First-principles data

SevenNet-l3i5 (machine-learned potential) run on tetragonal magnesium boron nitride (P4/mmm, #123) finished: compression modulus = 110 GPa
PET-OMat-S+D3(BJ) (machine-learned potential) run on BaAl2S2Se2 (Cccm) finished: compression modulus = 34 GPa
r2SCAN+U run on orthorhombic KCoO₂ (Pna2₁, #33) finished: compression modulus = 62 GPa
r2SCAN run on tetragonal La₂Ni₄AuSi₃ (P4̄m2, #115) finished: compression modulus = 129 GPa